DFT results

With r2SCAN meta-GGA, we obtain for Cl<sub>O</sub>–La<sub>Zr</sub> in monoclinic ZrO<sub>2</sub> (#14) a complex binding energy for Cl<sub>O</sub> (q = +2) + La<sub>Zr</sub> (q = 0) ⇌ (Cl<sub>O</sub>-La<sub>Zr</sub>) (q = +2) (> 0 is attractive) of 0.70 eV, a complex binding energy for Cl<sub>O</sub> (q = +1) + La<sub>Zr</sub> (q = -1) ⇌ (Cl<sub>O</sub>-La<sub>Zr</sub>) (q = 0) (> 0 is attractive) of 0.67 eV and a complex binding energy for Cl<sub>O</sub> (q = 0) + La<sub>Zr</sub> (q = -1) ⇌ (Cl<sub>O</sub>-La<sub>Zr</sub>) (q = -1) (> 0 is attractive) of 0.60 eV.
Calculations on W<sub>Hf</sub>–Y<sub>Hf</sub> in monoclinic HfO<sub>2</sub> (#14) with HSE06 hybrid DFT yield a complex binding energy for W<sub>Hf</sub> (q = +2) + Y<sub>Hf</sub> (q = -1) ⇌ (W<sub>Hf</sub>-Y<sub>Hf</sub>) (q = +1) (> 0 is attractive) of 0.61 eV, a complex binding energy for W<sub>Hf</sub> (q = +1) + Y<sub>Hf</sub> (q = -1) ⇌ (W<sub>Hf</sub>-Y<sub>Hf</sub>) (q = 0) (> 0 is attractive) of 0.35 eV, a complex binding energy for W<sub>Hf</sub> (q = 0) + Y<sub>Hf</sub> (q = -1) ⇌ (W<sub>Hf</sub>-Y<sub>Hf</sub>) (q = -1) (> 0 is attractive) of 0.10 eV and a complex binding energy for W<sub>Hf</sub> (q = -1) + Y<sub>Hf</sub> (q = -1) ⇌ (W<sub>Hf</sub>-Y<sub>Hf</sub>) (q = -2) (> 0 is attractive) of -0.15 eV.
Calculations on Ca<sub>Al</sub>–N<sub>O</sub> in alpha-Al<sub>2</sub>O<sub>3</sub> with PBE0 (remark: Ca_Al–N_O(+5) may not be converged) yield a complex binding energy for Ca<sub>Al</sub> (q = +2) + N<sub>O</sub> (q = +3) ⇌ (Ca<sub>Al</sub>-N<sub>O</sub>) (q = +5) (> 0 is attractive) of 2.17 eV.
With HSE06 hybrid DFT, we obtain for C<sub>O</sub>–Hf<sub>Ga</sub> in β-Ga<sub>2</sub>O<sub>3</sub> (remark: the host may rearrange around C_O–Hf_Ga(+3); the host may rearrange around C_O(+2)) a complex binding energy for C<sub>O</sub> (q = +2) + Hf<sub>Ga</sub> (q = +1) ⇌ (C<sub>O</sub>-Hf<sub>Ga</sub>) (q = +3) (> 0 is attractive) of -1.20 eV.